Simulation summary

We ran MEAM (force field) on L12-ordered PtFe3 and found that its unit cell volume (Z = 1) is 50.44 Å³ and its volume per atom is 12.61 Å³. We ran r²SCAN on MgTi3N (Cmcm) and found that its unit cell volume (Z = 4) is 301.4 Å³. When orthorhombic Co3Ag3In2Bi2 (Pmm2, No. 25) is calculated with PBEsol, the unit cell volume is 190.2 Å³, the number of formula units Z is 1 and the volume per atom is 19.02 Å³. We ran r²SCAN on monoclinic Pb2YbSbO6 (C2/m, No. 12) and found that its unit cell volume is 281.6 Å³ and its number of formula units Z is 2. We ran r²SCAN+rVV10 on Zn3Al (I4/mmm) and found that its unit cell volume (Z = 2) is 117.6 Å³. We ran PBEsol on spinel Co3S4 and found that its unit cell volume (56 atoms) is 765.5 Å³. We ran SevenNet-l3i5 (machine-learned potential) on monoclinic Ba2Mn2Ni2SbAs3 (C2, No. 5) and found that its unit cell volume (20 atoms) is 441.4 Å³. We ran MS2 on hexagonal Na2Zn2PAs (P-6m2, No. 187) and found that its unit cell volume (6 atoms) is 121.5 Å³ and its volume per atom is 20.25 Å³. We ran r²SCAN on tetragonal ZnGa4 (P4/mmm, No. 123) and found that its unit cell volume (5 atoms) is 92.55 Å³. When trigonal Ge5Te6 (P-3m1, No. 164) is calculated with r²SCAN+rVV10, the unit cell volume (Z = 1) is 299.4 Å³. We ran PW91 on monoclinic TiV2NbS8 (Pm, No. 6) (remark: doubtful) and found that its unit cell volume (12 atoms) is 248.9 Å³. When Cs2Ba2O3 (P21/c) is calculated with r²SCAN, the unit cell volume is 389.1 Å³, the number of atoms in the cell is 14 and the volume per atom is 27.79 Å³. We ran MEAM (force field) on rhombohedral Mg (R-3m, No. 166) and found that its unit cell volume (hexagonal axes) is 208.6 Å³, its number of atoms in the cell is 9 and its volume per atom is 23.18 Å³. We ran r²SCAN+D3(BJ) on HfNb3S6Te2 (P3m1) and found that its unit cell volume is 262.7 Å³, its number of atoms in the cell is 12 and its volume per atom is 21.89 Å³. We ran rVV10 on Ti3S4Te2 (P-3m1) and found that its unit cell volume is 201.1 Å³, its number of formula units Z is 1 and its volume per atom is 22.34 Å³. When CaZnO2 (P-4m2) is calculated with MACE-MPA-0+D3(BJ) (machine-learned potential), the unit cell volume is 52.12 Å³ and the number of atoms in the cell is 4. When trigonal Ge7C (P3m1, No. 156) is calculated with PET-MAD-S 1.6 (machine-learned potential), the unit cell volume (8 atoms) is 160.6 Å³ and the volume per atom is 20.08 Å³. When tetragonal SmTl (I41/amd, No. 141) is calculated with PBE, the unit cell volume (Z = 4) is 233.3 Å³. We ran PET-OMat-S (machine-learned potential) on orthorhombic Na3Sr2CaAsSb2 (Amm2, No. 38) and found that its unit cell volume (18 atoms) is 538.0 Å³ and its volume per atom is 29.89 Å³. When tetragonal Nb3Ga (P42/n, No. 86) is calculated with r²SCAN, the unit cell volume is 562.9 Å³ and the number of formula units Z is 8. When KCoNiIn9 (P-6m2) is calculated with MACE-MPA-0 (machine-learned potential), the unit cell volume is 296.6 Å³ and the number of formula units Z is 1. We ran r²SCAN+rVV10 on monoclinic SiS2 (P21/c, No. 14) and found that its unit cell volume is 274.7 Å³ and its number of formula units Z is 4. We ran rVV10 on C20H10N2 (P-1) and found that its unit cell volume is 635.9 Å³ and its number of atoms in the cell is 64. When tetragonal CdAs2 (I4122, No. 98) is calculated with optB86b-vdW, the unit cell volume (12 atoms) is 302.6 Å³. When tetragonal Pd2Pt2Al (I4/mmm, No. 139) is calculated with SCAN+rVV10, the unit cell volume is 142.7 Å³ and the number of formula units Z is 2. We ran r²SCAN+rVV10 on Ba2ScZrSn2 (P-4m2) and found that its unit cell volume (Z = 1) is 201.2 Å³ and its volume per atom is 33.54 Å³. We ran PET-OMat-S+D3(BJ) (machine-learned potential) on rhombohedral Hf3Si3N8 (R3, No. 146) and found that its unit cell volume (hexagonal axes) is 485.6 Å³ and its number of atoms in the cell is 42. When monoclinic Hg2Mn3O8 (C2/m, No. 12) is calculated with PBEsol, the unit cell volume (Z = 2) is 300.6 Å³. We ran r²SCAN on YScIn2N4 (R-3m) and found that its unit cell volume (hexagonal axes) is 306.9 Å³, its number of atoms in the cell is 24 and its volume per atom is 12.79 Å³. We ran PBEsol on tetragonal HfZr2TiO8 (I-4, No. 82) and found that its unit cell volume is 260.7 Å³ and its number of formula units Z is 2. We ran LDA on monoclinic MgCu2SiS3Se (Cm, No. 8) and found that its unit cell volume (16 atoms) is 299.1 Å³. When 2H-SiC is calculated with PET-OMat-S (machine-learned potential), the unit cell volume (4 atoms) is 42.02 Å³ and the volume per atom is 10.51 Å³.